r2SCAN+rVV10 run on C2/m As2Te3(100) on Imma MgB7(001) finished: work of separation (WoS) = 1.62 J/m^2, shortest interatomic distance across the interface = 2.06 Å, dipole potential step across the interface = 0.280 eV